PET-OMATPES, in a cluster expansion on structures that the potential relaxed and DFT didn't run on RuCrSrBaO6 (F-43m), pair: Cr Ru finished: order–disorder temperature T_OD from a cluster expansion (CE) of ML-potential energies = 1756 K, temperature for complete loss of chemical long-range order from an MLIP cluster expansion (CE) = 1881 K, antisite concentration at 1000 K from a cluster expansion fitted to a machine-learned potential = 0.6 %, chemical ordering energy from a cluster expansion fitted to a machine-learning potential = 23 meV per atom
PET-OMATPES, in a cluster expansion on structures that the potential relaxed and DFT didn't run on InTiCo2 (Fm-3m), pair: In Ti finished: order–disorder temperature T_OD from a cluster expansion (CE) of ML-potential energies = 2211 K, temperature for complete loss of chemical long-range order from an MLIP cluster expansion (CE) = 2412 K, antisite concentration at 1000 K from a cluster expansion fitted to a machine-learned potential = 0.4 %, chemical ordering energy from a cluster expansion fitted to a machine-learning potential = 60 meV per atom